First-principles data

Task: estimate the r2SCAN+U and HSE06 result for La2MgMoO6 (space group P-1).
Answer: highest polar longitudinal frequency 707 cm-1

Q: What does r2SCAN give for Li9Nb14S28 (space group P-1)?
A: The elongation of the equilibrium shape is 1.04, the flatness of the equilibrium shape is 3.01, the share of the equilibrium shape on its main form of face is 50 %, the mean surface energy of the equilibrium shape is 0.69 J/m², the formation energy of a 5 nm particle is -1.332 eV per atom and the sphericity of the equilibrium shape is 0.76.

Q: What does r2SCAN give for TiRh3 (space group Pm-3m) (uniaxial [001] strain of +1.5%) (remark: without LO-TO splitting)?
A: The top optical phonon is 219 cm-1.

Task: estimate the r2SCAN with HSE06 band edges result for Al on As's site in Ca3Al2As4 (space group C2/c) (site 8f at 0.11 0.33 0.48).
Answer: unpaired electrons (charge +2) 0.00, unpaired electrons (charge +1) 1, unpaired electrons (charge -1) 1 and unpaired electrons (charge -2) 0.00

Task: estimate the r2SCAN result for V6PtSn (space group Pm-3).
Answer: log moment slope with log volume 6.29 and hydrostatic bulk modulus 151 GPa

Task: estimate the SevenNet-l3i5 (machine-learned potential) result for Ce2LiCuO2S2 (space group P21/m).
Answer: lowest optical phonon at the zone centre (negative if imaginary) 60.69 cm⁻¹

Q: What does r2SCAN+rVV10 with HSE06 band edges give for the I-42d AgAlS2(101)/I4/mmm La2O2Te(103) interface, fit 2?
A: The valence offset (film less substrate) is -1.38 eV and the conduction offset (film less substrate) is -0.810 eV.

Task: estimate the r2SCAN+rVV10 result for C3H7BaN3O3S3 (space group P21/c).
Answer: distance to the next valence band 0.00 eV

Q: What does DD-RSH-CAM give for a Mn atom occupying a C lattice site in 4H-SiC (position 2a, x/a = 0, y/b = 0, z/c = 0.19) (remark: further charges may be stable)?
A: The zero phonon line (hole capture at charge +1) is 1.92 eV, the relaxation energy (hole capture at charge +1) is 0.62 eV, the emission peak if radiative (hole capture at charge +1) is 1.29 eV and the emission width at 300 K (hole capture at charge +1) is 0.49 eV.

Task: estimate the r2SCAN result for Hf4GaC2Sb (space group P-6m2).
Answer: colour CIELAB (L*) 77, colour CIELAB (a*) 2, colour CIELAB (b*) 7 and colour CIELAB (C*) 7

Task: estimate the HSE06 result for a vacancy on the Se sublattice in Sr6SeS5 (space group C2/m) (remark: further charges may be stable).
Answer: transition level above valence band (+2/+1) 1.65 eV, transition level below conduction band (+2/+1) 1.71 eV, transition level above valence band (+1/0) 2.81 eV and transition level below conduction band (+1/0) 0.54 eV

Q: What does r2SCAN+rVV10 give for C10H14ClN3O2 (space group Cc)?
A: The field gradient Vzz (Cl) is -2.95 ×10²¹ V/m², the field gradient's asymmetry (Cl) is 0.57, the quadrupole coupling size (Cl) is 5.83 MHz and the highest NQR line (Cl) is 3.07 MHz.

Task: estimate the r2SCAN result for BeTe (space group F-43m) (remark: signs depend on the cell's orientation).
Answer: piezoelectric stress coefficient (e14) -0.25 C/m²

Q: What does HSE06 give for NbRuIrCo (space group Pmmm) ((001) in-plane biaxial strain of -1.6%)?
A: The density of states within about 0.2 eV of the Fermi level is 0.462 states/eV per atom, the mean Fermi velocity is 6.030 10⁵ m/s, the energy relative to the unstrained cell is 11.82 meV/atom and the mean in-plane stress, positive in tension is -8.935 GPa.

Q: What does HSE06 give for AuAg2Sn4 (space group C2/m)?
A: The energy of formation is 0.01 eV/atom.

Q: What does r2SCAN+rVV10 give for Bi2SnS4 (space group C2/m)?
A: The electron density of states mass is 0.41 m_e, the effective density of conduction states at 300 K is 6.7e+18 per cm³, the distance to the next conduction band is 0.16 eV, the hole mass is 0.57 m_e, the hole density of states mass is 1.4 m_e and the effective density of valence states at 300 K is 4.1e+19 per cm³.